Calculated properties

PmBN2 (R-3c, rhombohedral) by r2SCAN => heat of formation -1.57 eV atom⁻¹
AgAlF6 (R-3) by r2SCAN+D3(BJ)-ATM => heat of formation -2.38 eV atom⁻¹
W3Pd (Pm-3n, cubic) by PBEsol => heat of formation 0.17 eV atom⁻¹
Sc3PSe2 (Immm, orthorhombic) by r2SCAN => heat of formation -1.85 eV atom⁻¹
Ba2In2Ga (C2/m, monoclinic) by r2SCAN => heat of formation -0.55 eV atom⁻¹
Ba2Ni3 (P-3m1, trigonal) by LDA => heat of formation -0.08 eV atom⁻¹
Yb3Co2H12 (P-3m1, trigonal) by r2SCAN => heat of formation -0.51 eV atom⁻¹
RbTcO2F4 (P-421m) by r2SCAN+rVV10 => heat of formation -2.24 eV atom⁻¹
MgRhSn4 (I4/mcm, tetragonal) by r2SCAN => heat of formation -0.21 eV atom⁻¹
Ba24CrSn7O40 (I-4, tetragonal) by r2SCAN => heat of formation -2.58 eV atom⁻¹
CaNi2Sb2 (P4/nmm, tetragonal) by r2SCAN => heat of formation -0.54 eV atom⁻¹
LiI (Fm-3m) by PBE0 => heat of formation -1.34 eV atom⁻¹; vs measured: formation enthalpy -64.6 kcal/mol (NaCl type, 298 K)
HgIn4Se3 (Pmn2_1, orthorhombic) by r2SCAN+rVV10 => heat of formation -0.37 eV atom⁻¹
VMn3Rh4 (Pmmm, orthorhombic) by r2SCAN => heat of formation -0.46 eV atom⁻¹
C15H9BrClN2O3Re (P-1, triclinic) by r2SCAN+rVV10 => heat of formation -0.22 eV atom⁻¹
ordered Hf0.5Ti0.5Te2 (P2/m, monoclinic) by HSE06+D3(BJ) (remark: doubtful: it includes the strain energy of another functional's geometry) => heat of formation -0.87 eV atom⁻¹
Mg4SSe2Te (Aem2) by r2SCAN => heat of formation -1.39 eV atom⁻¹
Ca2ScGaSe5 (Cmc2_1, orthorhombic) by r2SCAN => heat of formation -1.74 eV atom⁻¹
ScPO4 (Cmcm, orthorhombic) by r2SCAN => heat of formation -3.10 eV atom⁻¹
La4TiV4O15 (C2/c, monoclinic) by r2SCAN => heat of formation -3.27 eV atom⁻¹
Co2Sn5 (C2/c, monoclinic) by r2SCAN => heat of formation 0.18 eV atom⁻¹
RhPtIn (P63/mmc) by r2SCAN => heat of formation -0.33 eV atom⁻¹
TlAsCl4 (P2_1/c, monoclinic) by r2SCAN+rVV10 => heat of formation -0.98 eV atom⁻¹
TlMnNpCl6 (P-31c, trigonal) by r2SCAN+U+rVV10 => heat of formation -1.83 eV atom⁻¹